DFT results

compound  symmetry  theory  result
NbMoAs₂  P2₁/m  r2SCAN  elastic shear modulus 82 GPa; Young's modulus (Y) 211 GPa
pyrochlore-type PbTcO₃  -  r2SCAN  Fermi-level DOS including spin-orbit effects 0.22 per eV per atom